DFT results

guanine (C5H5N5O) [P21/c] was studied in r2SCAN+rVV10 shifted to the HSE06 gap, where its long-wavelength refractive index equals 1.87, its optical dielectric constant equals 3.51, its index of refraction n for 589 nm light equals 1.93, its Δn(λ → ∞) equals 0.531, its birefringence Δn at 589 nm equals 0.608 and its Abbe coefficient equals 19.
triclinic CaNb4O10 [P1] was studied in DFT-r2SCAN, where its highest principal lattice thermal conductivity (LTC) at 300 K from an r2SCAN phonon BTE calculation equals 3.77 W m-1 K-1.
Within r2SCAN+rVV10, C17H50Br [P1] (remark: the magnetic order is undecided) is found to have a total magnetic moment per atom of 0.01 μB/atom.
Within r2SCAN+rVV10 shifted to the HSE06 gap, rhombohedral LaAcAs2 [R-3m] is found to have a refractive index at 589 nm (E ⊥ c) of 3.23 and a real part of the refractive index for E ∥ c at 589 nm of 3.22.
Within DFT-r2SCAN, Y2Pt3ZnSi4 [P-4m2] is found to have a shear elastic modulus of 55.1 GPa, a Young's modulus of elasticity of 147 GPa, a Poisson coefficient of 0.34, a ρ of 9.13 g/cm3, a bulk modulus of 151 GPa and a universal anisotropy index (5G_V/G_R + K_V/K_R − 6) of 0.36.
Cd2MgZn3Se6 [P1] was studied in MACE-MPA-0 (machine-learned potential), where its heat of formation equals -0.77 eV/atom.
Within DFT-PBEsol, a triclinic AuCuSn3(100) slab [P-1] (7.7 Å film) is found to have a surface energy per unit area of 0.62 J m-2.
Within Boltzmann transport at a constant relaxation time (r2SCAN's bands fitted to HSE06's, with spin-orbit coupling), BaSr2PbTe4 [Cmmm] (temperature: 600, bands: hse06, doping: 21) is found to have a thermopower at 600 K for hole doping of 10²¹ cm⁻³ within the constant scattering time approximation of 139 μV K⁻¹, a hole transport effective mass at 600 K and a carrier density of 10²¹ cm⁻³ of 1.78 m_0, a hole complexity factor at 600 K and p = 10²¹ cm⁻³ of 1.9, a power factor S²σ at optimal hole doping at 600 K for a relaxation time of 10 fs of 31.0 μW/(cm K²), a doping-optimized p-type power factor along the most favorable axis at 600 K for a 10 fs scattering time of 35.4 μW/(cm K²) and a p-type PF_best/PF_worst at 600 K and the optimal doping for the best axis of 1.3.
a hexagonal ordered Hf0.5Zr0.5N(10-11) slab [P63/mmc] was studied in DFT-r2SCAN, where its surface energy per unit area equals 2.35 J m-2.
Within r2SCAN with spin–orbit coupling, chalcopyrite CuGaTe2 [I-42d] (remark: The undoped crystal's own electrons and holes change the coefficient by 10 μV/K or more up to 10¹⁹ per cm³ at 900 K, and the second set's often at heavier doping and lower temperature too. Those values hang on the gap, and on giving electrons and holes the same relaxation time. r2SCAN usually makes a gap too narrow. HSE06 gives these bands a gap of 1.18 eV) is found to have an intrinsic conductivity per unit relaxation time (σ/τ) at T = 600 K of 0.0072 ×10¹⁸ per Ω m s and an intrinsic conductivity per unit relaxation time (σ/τ) at T = 900 K of 0.12 ×10¹⁸ per Ω m s.
Within DFT-r2SCAN, triclinic CsRe(H3PO4)(HPO4)2 [P-1] is found to have a square root of the per-axis mean-square displacement (MSD) of Cs at 0 K of 0.055 Å, a square root of the per-axis mean-square displacement (MSD) of Re at 0 K of 0.031 Å, a square root of the per-axis mean-square displacement (MSD) of H at 0 K of 0.132 Å, a square root of the per-axis mean-square displacement (MSD) of P at 0 K of 0.047 Å and a square root of the per-axis mean-square displacement (MSD) of O at 0 K of 0.067 Å.
trigonal ordered Sc0.25Ga0.5Al0.25N [P3m1] (-3% biaxial strain in the (0001) plane) was studied in PET-OMat-S (machine-learned potential), where its E_strain equals 25.37 meV/atom and its mean biaxial stress (tension positive) equals -11.54 GPa.
orthorhombic WNbTe4 [Amm2] was studied in PBEsol+DMFT, where its maximum PM-phase persistent d-shell moment equals 0.303 μ_B, its largest equal-time local magnetic moment of any d shell equals 1.755 μ_B and its m*/m_band equals 1.173.
Within SevenNet-0 (machine-learned potential), monoclinic CrPt2Ni2 [C2/m] (remark: not the ground state; without LO-TO splitting) is found to have a top zone-centre optical mode of 239 cm^-1.
rhombohedral Li2ScMgPbBi [R3m] (temperature: 300, grain: 50) was studied in DFT-r2SCAN, where its κ_L,c(300 K) from DFT (r2SCAN) + phonon BTE equals 8.58 W m-1 K-1 and its ratio of polycrystalline to single-crystal lattice thermal conductivity for 50 nm grains at 300 K in r2SCAN equals 33 %.
Within DFT-r2SCAN, Zr4MnBi [Pnma] is found to have an average Bader charge of Zr of 0.87 e, an average Bader charge of Mn of -1.83 e and an average Bader charge of Bi of -1.64 e.
P incorporated on the Si sublattice (site 1 of 3) in tetragonal Fe4TiSi3 [P4/mmm] (1 in 12) was studied in PET-OMat-S (machine-learned potential), where its ΔE_sub equals 0.75 eV.
orthorhombic YIrAl2 [Cmcm] was studied in DFT-r2SCAN, where its electric field gradient V_zz at Y equals -11.1 ×10²¹ V/m², its EFG asymmetry parameter η at the Y site equals 0.67, its electric field gradient V_zz at Al equals 2.72 ×10²¹ V/m², its EFG asymmetry parameter η at the Al site equals 0.19, its Al quadrupolar coupling magnitude equals 9.65 MHz and its highest Al NQR frequency equals 2.88 MHz.
O on S's site in CaSb10O10S6 [C2/c] (site 8f at 0.17 0.07 0.31, in the growth that favours it most) was studied in r2SCAN with HSE06 band edges (remark: further charges may be stable; The perfect crystal gains by a distortion that a defect or a carrier set off in another calculation, so it is probably unstable at 0 K, and these numbers are for the undistorted form), where its defect formation energy at the valence band maximum (q = +1) equals -0.17 eV and its defect formation energy at the valence band maximum (q = 0) equals 0.12 eV.
Tl2Hg5Te8 [I-4m2] was studied in r2SCAN+rVV10, where its phonon mean-free-path at a normalised accumulated thermal conductivity of 0.5 at 300 K (Peierls–Boltzmann equation, r²SCAN) equals 14.9 nm and its Γ_4ph/Γ_total of heat-carrying phonons at 300 K (r2SCAN, BTE) equals 43.9 %.
Tb incorporated on the Sm sublattice in rhombohedral SmOF (in the growth that favours it most) was studied in r2SCAN with HSE06 band edges (remark: further charges may be stable), where its defect formation energy at the valence band maximum (q = 0) equals 0.02 eV.
Within DFT-r2SCAN, hexagonal Ce3CuSnS7 [P63] is found to have a conduction-band density-of-states effective mass of 7.0 m_0, an effective DOS N_c (T = 300 K) of 4.6e+20 cm^-3, an energy separation to the next conduction band of the same spin of 0.00 eV, an exchange splitting between the conduction band minima of the two spin channels of 0.26 eV, a density of states effective mass of holes of 34 m_0 and an effective density of states in the valence band at 300 K of 4.9e+21 cm^-3.
orthorhombic Sr3Ca2Mg [Cmmm] was studied in DFT-r2SCAN, where its Sr 4d PDOS at E_F (states/eV/Sr atom) equals 1.29 and its Ca 3d PDOS at E_F (states/eV/Ca atom) equals 0.67.
Within DFT-PBEsol, In2Se [Fmm2] (at 6 GPa) is found to have a ρ of 7.832 g/cm3, a mean nearest-neighbour (NN) spacing of 2.979 Å, a shortest In–neighbor distance in the first coordination shell of 2.979 Å, a d_max from In to its first coordination shell of 3.196 Å and a dilatation ΔV/V of -17.80 %. In experiments on In2Se (phase not stated) at ambient pressure, the density is 6.17 g/cm³.